Simulation summary

formula & symmetry & theory & computed band gap by G0W0 [eV] \\
\hline
CrTa$_{2}$Re$_{2}$O$_{15}$ & #2 & G₀W₀@r2SCAN & 2.57 \\
ZnAlON & Pmn21 & G₀W₀@r2SCAN & 4.34 \\